Computed values

- CaBiFe2O6 (R3): r2SCAN+U μ_Bi 0.09 Bohr magnetons